Simulation summary

YbMg2SbBi (space group P3m1) was studied in SevenNet-l3i5 (machine-learned potential), where its volume of the conventional unit cell (Z = 1) equals 148.2 Å³.

Within optPBE-vdW, NbTa3Sb4O4 (space group P1) is found to have a volume of the conventional unit cell of 220.7 Å³ and a number of formula units Z of 1.